Computed values

Task: estimate the PBEsol result for tetragonal Ag4Cl2IBr in I-4.
Answer: formation energy from the elements -0.4 eV atom⁻¹

Task: estimate the r2SCAN+U result for monoclinic Sr2LaTi2O7 in Cm.
Answer: occupation n_5d per La atom 1.2, occupied La 5d band center relative to the Fermi level -5.53 eV, occupation n_4f per La atom 0.2, occupied La 4f band center relative to the Fermi level -4.68 eV, occupation n_3d per Ti atom 2.1 and occupied Ti 3d band center relative to the Fermi level -5.33 eV

Q: What does r2SCAN+rVV10 give for an orthorhombic NbB(111)/orthorhombic FeSe2(010) stack?
A: The shortest nearest-neighbor distance across the interface is 1.98 Å and the interfacial dipole is -0.53 eV.

Task: estimate the r²SCAN result for monoclinic La2YZrP4 in P2/m.
Answer: ε2 at 3 eV excluding the intraband (Drude) term 9.2 and ε2 at 5 eV excluding the intraband (Drude) term 9.3

Q: What does r2SCAN+SOC give for conduction-band electrons in pyrochlore-type Pd2In2O7 (remark: The electrons are so heavy that they may hop rather than move in bands, which the calculation assumes)?
A: The thermopower S with 1e+18 carriers/cm³ at 300 K is -796 μV K⁻¹, the thermopower S with 1e+19 carriers/cm³ at 300 K is -598 μV K⁻¹, the thermopower S with 1e+20 carriers/cm³ at 300 K is -401 μV K⁻¹ and the thermopower S with 1e+21 carriers/cm³ at 300 K is -211 μV K⁻¹.

Q: What does r²SCAN give for cubic ScNiRhZn in F-43m?
A: The average net Bader charge per Sc atom is 1.55 e, the average net Bader charge per Ni atom is -0.54 e, the average net Bader charge per Rh atom is -1.11 e and the average net Bader charge per Zn atom is 0.10 e.

Q: What does r2SCAN+rVV10 give for monoclinic BaCoS2O8 in C2/m?
A: The atomic volume is 13 Å³ per atom.

Q: What does r2SCAN with HSE06 band edges give for crystalline Nb3Mg on amorphous ZrO2 with 2 O/nm² between them (remark: a learned potential made the glass; doubtful)?
A: The p-type Schottky barrier is 4.196 eV.

Task: estimate the HSE06 result for Na2SrSnI6 in R3 (remark: doubtful: it includes the strain energy of another functional's geometry).
Answer: formation energy from the elements -1.4 eV atom⁻¹

Q: What does r²SCAN give for the (100) surface plane of tetragonal Ta4Mo in I4/m (film thickness 10.9 Å)?
A: The density of states N(E) averaged over approximately EF ± 0.2 eV is 0.969 states/eV per atom.

Q: What does r2SCAN+rVV10 give for amorphous B56Si23Ca21 oxide (remark: a learned potential made the glass; the cells have voids)?
A: The harmonic heat capacity at 100 K is 0.314 J g⁻¹ K⁻¹, the harmonic heat capacity at 150 K is 0.468 J g⁻¹ K⁻¹, the harmonic heat capacity at 200 K is 0.598 J g⁻¹ K⁻¹, the harmonic heat capacity at 250 K is 0.708 J g⁻¹ K⁻¹, the harmonic heat capacity at 300 K is 0.802 J g⁻¹ K⁻¹ and the harmonic heat capacity at 400 K is 0.951 J g⁻¹ K⁻¹.

Task: estimate the r²SCAN result for orthorhombic ZnSiAsP in I212121.
Answer: single-axis rms displacement u_rms (Zn, 298 K) 0.097 Å, single-axis rms displacement u_rms (Si, 298 K) 0.079 Å, single-axis rms displacement u_rms (As, 298 K) 0.080 Å and single-axis rms displacement u_rms (P, 298 K) 0.080 Å

Q: What does r²SCAN give for hexagonal ErNiP in P63/mmc?
A: The temperature coefficient of resistivity at 300 K is 0.38 % per K, the resistivity ρ at T = 77 K is 4.0 μΩ·cm, the electrical resistivity ρ at 300 K of a 8 nm wire oriented along the most favourable of the three axes is 42 μΩ·cm, the current-weighted electron mean free path at 300 K is 6.6 nm, the τ_Drude (300 K) is 13 fs and the Wiedemann–Franz estimate of κe at T = 300 K is 26 W/(m·K).

Q: What does r2SCAN+U+rVV10 give for monoclinic Mo2Br8Cl in C2/m?
A: The atomic volume is 34 Å³ per atom.

Task: estimate the r2SCAN+rVV10 result for a eulytite-type Bi4Ge3O12(100)/orthorhombic GeAsSe(001) stack.
Answer: work of separation W_sep 0.16 J/m² and shortest nearest-neighbor distance across the interface 1.76 Å

Q: What does r2SCAN+SOC give for holes in AlSiTe3 in P-31m (remark: The undoped crystal's own electrons and holes change the coefficient by 10 μV/K or more up to 10¹⁸ per cm³ at 900 K, and the second set's often at heavier doping and lower temperature too. Those values hang on the gap, and on giving electrons and holes the same relaxation time. r2SCAN usually makes a gap too narrow. HSE06 gives these bands a gap of 1.47 eV)?
A: The peak relaxation-time-normalized power factor at 300 K is 19 ×10¹⁰ W/(m K² s), the peak relaxation-time-normalized power factor at 600 K is 42 ×10¹⁰ W/(m K² s) and the peak relaxation-time-normalized power factor at 900 K is 58 ×10¹⁰ W/(m K² s).